GGA-PBEsol predicts that tetragonal B2VZr [P4/mmm] has a D_calc of 5.700 g/cc, a mean nearest-neighbor separation of 2.275 Å, a lattice constant a of 3.238 Å, a c-axis length of 4.551 Å and a mean distance between the boron site and the 6 closest atoms of 2.285 Å.
r²SCAN predicts that Ag3YCl6 [R-3] has a magnetization M of 0.0 μ_B/atom.
PET-MAD-S 1.6 (machine-learned potential) gives PbFCl-type FLaS (+1.5% (001) biaxial strain) a strain energy per atom of 3.862 meV/atom and an average in-plane stress (σxx + σyy)/2 (tensile > 0) of 2.091 GPa.
derived from r2SCAN and from AFQMC on cohesion (with the RPA's size correction) predicts that orthorhombic Be2N2OSi [Cmc21] has an E_coh/V (AFQMC) of 0.761 eV/Å³.
a learned potential (on structures that it relaxed and DFT didn't) predicts that tetragonal Cl4INa [I4/mcm] (ion: Na, by: vacancy, directions: 1) has a Na vacancy migration barrier along the lowest-energy path (machine-learning potential) of 0.60 eV.
r2SCAN+U predicts that Co2F5 [Immm] has a D_calc of 3.98 g/cc and an energy relative to competing phases of 59 meV/atom.
PET-OMat, harmonic, on a structure that the potential relaxed and DFT didn't predicts that BaGdMoO4 [Cmcm] (element: Mo) has a lowest Γ-point optical phonon frequency from a machine-learned potential (negative if imaginary) of 9 cm-1, a MLIP highest zone-center phonon frequency without the non-analytical correction of 645 cm-1, a MLIP-predicted frequency of the softest cell-doubling mode (negative for an unstable mode) of -108 cm-1, a most negative phonon frequency (MLIP, 0 if no imaginary modes) of -108 cm-1 and a MLIP maximum phonon frequency of 700 cm-1.
r²SCAN gives RhVO4 [Pnc2] a theoretical energy band gap of 0.2 eV.